In experiments on ZnS (phase not stated), the electronic permittivity is 5.1. In experiments on ZnS (wurtzite, P63mc), the size of the birefringence is 0.004 (single crystal, at 1400 nm). In experiments on ZnS (β, cubic, F-43m), the refractive index is 2.368 (single crystal, at 589 nm). At the PBEsol level, wurtzite zinc sulphide in P63mc shows a lowest optical phonon at the zone centre (negative if imaginary) of 69.10 cm⁻¹, a mean electronic relative permittivity of 6.021, a long-wavelength refractive index (mean over directions) of 2.454 and a birefringence (extraordinary less ordinary index) of 0.026.
At the PBEsol level, NiPdCo2Fe4 in P4mm (2 GPa) shows a volume of 11.4 Å³/atom.